{"compound": "BaTbMn2O5", "space_group": "P4/nmm", "method": "HSE06", "remark": "4f levels left out", "theoretical minimum direct band gap [eV]": 1.94}
{"compound": "C10H7N3S2", "space_group": "P21/m", "method": "HSE06", "theoretical minimum direct band gap [eV]": 3.28, "theoretical Eg (with SOC) [eV]": 3.28}
{"compound": "C6H6Cl2N2Pt", "space_group": "P21/c", "method": "r²SCAN+rVV10", "theoretical minimum direct band gap [eV]": 2.01, "theoretical Eg (with SOC) [eV]": 1.83}
{"compound": "Cs3HBr2", "space_group": "P-3m1", "method": "r²SCAN+rVV10", "theoretical minimum direct band gap [eV]": 3.60}
{"compound": "Cs2SrPu2O7", "space_group": "I4/mmm", "method": "HSE06", "theoretical minimum direct band gap [eV]": 2.74}
{"compound": "GaAl5Sb2As4", "space_group": "P-4m2", "method": "r²SCAN+rVV10", "theoretical minimum direct band gap [eV]": 1.11}
{"compound": "BaCaFe4O7", "space_group": "Cc", "method": "HSE06", "theoretical minimum direct band gap [eV]": 2.36}
{"compound": "RbBeInCl4", "space_group": "P21/m", "method": "r²SCAN+rVV10", "theoretical minimum direct band gap [eV]": 4.35}